Simulation summary

Q: What does r²SCAN+rVV10 give for the barium calcium arsenide BaCa2As2 [P-3m1] (temp. 600 K)?
A: The ω at 50% κph accumulation is 46 cm⁻¹ and the ω at 90% κph accumulation is 113 cm⁻¹.

Q: What does DFT (r2SCAN) give for the (Va_{Ga}–Zn_{Ga}) defect complex in gallium monoarsenide (remark: Zn_Ga–v_Ga can rearrange into a lower defect; v_Ga can rearrange into a lower defect)?
A: The E_bind (Zn_{Ga}′ + Va_{Ga}′ → (Zn_{Ga}-Va_{Ga})′′, energy cost of separating the pair) is -0.20 eV, the E_bind (Zn_{Ga}′ + Va_{Ga}′′ → (Zn_{Ga}-Va_{Ga})′′′, energy cost of separating the pair) is -0.36 eV and the E_bind (Zn_{Ga}′ + Va_{Ga}′′′ → (Zn_{Ga}-Va_{Ga})′′′′, energy cost of separating the pair) is -0.82 eV.

Q: What does PBEsol+DMFT give for Pd2Ni [I4/mmm] (+1% uniaxial strain along [001])?
A: The largest long-lived d-shell local moment in the paramagnetic state is 0.739 μB and the largest instantaneous d-shell moment m_inst is 1.064 μB.

Q: What does hybrid DFT (HSE06) give for K2P2PdS6 [Pnma]?
A: The theoretical energy band gap is 2.24 eV.

Q: What does DFT (r2SCAN) give for LaRh2Al9 intermetallic [I41/amd]?
A: The ρλ product along the least favorable axis is 46.6 ×10⁻¹⁶ Ω m².

Q: What does DFT (r2SCAN) give for YRh4ZnIn2 intermetallic [P4/mmm]?
A: The elastic tensor component C11 is 255 GPa, the elastic tensor component C12 is 96.3 GPa, the elastic tensor component C13 is 120 GPa, the elastic tensor component C33 is 242 GPa, the elastic tensor component C44 is 76.5 GPa and the elastic tensor component C66 is 69.2 GPa.

Task: estimate the rev-vdW-DF2 result for GaSiTe [R-3m].
Answer: volume 26.9 Å3/atom

Task: estimate the DFT (r2SCAN) result for PtAu2Zn7 intermetallic [P3m1].
Answer: mean Bader basin volume V_Bader of Pt 21.7 Å³, mean Bader basin volume V_Bader of Au 24.0 Å³ and mean Bader basin volume V_Bader of Zn 13.7 Å³